Calculated properties

Hf3NbO8 (hafnium niobium oxide) (space group P2/m) by DFT (PBEsol) -> unit cell volume (12 atoms) 146.4 Å³
CsSrTaO4 (cesium strontium tantalum oxide) (space group Cmcm) by HSE06 hybrid DFT -> cell volume V (Z = 4) 428.7 Å³
LaGaSc2O6 (lanthanum gallium scandium oxide) (space group R3) by MACE-MPA-0+D3(BJ) (machine-learned potential) -> unit cell volume (hexagonal axes, 30 atoms) 361.7 Å³
antiperovskite AlLa3C by HSEsol -> cell volume V (Z = 1) 139.0 Å³
SrPbS2 (strontium lead sulfide) (space group P4/mmm) by r2SCAN+rVV10 -> cell volume 106.8 Å³, number of atoms in the cell 4
K8SnP4 (potassium tin phosphide) (space group Fd-3m) by r2SCAN+rVV10 -> volume of the conventional unit cell 3401 Å³, number of formula units Z 8
Y2LuScS6 (space group C2/m) by SevenNet-0 (machine-learned potential) -> unit cell volume 433.2 Å³, number of atoms in the cell 20
poitevinite (H2CuSO5) by SevenNet-l3i5+D3(BJ) (machine-learned potential) -> cell volume V 176.9 Å³, number of atoms in the cell 18
ScAl4N5 (scandium aluminum nitride) (space group Imm2) by BEEF-vdW -> conventional cell volume 228.3 Å³, number of formula units Z 2
CdZnSSe (space group P3m1) by PET-MAD-S 1.6 (machine-learned potential) -> unit-cell volume 288.4 Å³, number of formula units Z 3
MoTiSe4 (molybdenum titanium selenide) (space group C2/m) by rev-vdW-DF2 -> cell volume V 248.1 Å³, number of formula units Z 2, volume per atom 20.68 Å³
W-Nb compound WNb6 (space group C2/m) by DFT (PBEsol) -> unit cell volume 239.8 Å³, number of formula units Z 2
Ag2HgSiSeTe3 (space group Cm) by PBEsol+D3(BJ) -> cell volume (Z = 2) 441.8 Å³
Mn3PtSb2 (space group I-42d) by r2SCAN meta-GGA -> unit cell volume (24 atoms) 475.0 Å³
Hf2TiAlC4 (hafnium titanium aluminum carbide) (space group Pmmm) by DFT (PBEsol) -> unit cell volume (Z = 1) 89.58 Å³, volume per atom 11.20 Å³
AgCuF6 (silver copper fluoride) (space group P312) by DFT (PBEsol) -> volume of the unit cell 96.00 Å³, number of atoms in the cell 8, volume per atom 12.00 Å³
Ac2O2Te (space group I4/mmm) by r2SCAN meta-GGA -> unit-cell volume 247.3 Å³, number of formula units Z 2, volume per atom 24.73 Å³
Ag2BaSnS4 (silver barium tin sulfide) (space group C2/m) by DFT (PBEsol) -> unit cell volume (Z = 2) 353.0 Å³, volume per atom 22.06 Å³
GeHfO3 (space group R3m) by SevenNet-l3i5 (machine-learned potential) -> volume of the unit cell (hexagonal axes, 15 atoms) 217.5 Å³
Al2B4N5As (space group Cm) by r2SCAN+rVV10 -> conventional cell volume (24 atoms) 298.6 Å³
Ir4Cd2B3 (iridium cadmium boride) (space group Amm2) by r2SCAN+rVV10 -> volume of the conventional unit cell 232.0 Å³, number of formula units Z 2, volume per atom 12.89 Å³
ZnSn3O4 (zinc tin oxide) (space group I4mm) by r2SCAN+D3(BJ) -> volume of the conventional unit cell (Z = 2) 267.5 Å³
ZrNiGe (zirconium nickel germanide) (space group P4/nmm) by OFR2 -> unit cell volume 93.33 Å³, number of formula units Z 2
BaYScZrO6 (space group R3) by r2SCAN meta-GGA -> cell volume V (hexagonal axes) 417.0 Å³, number of formula units Z 3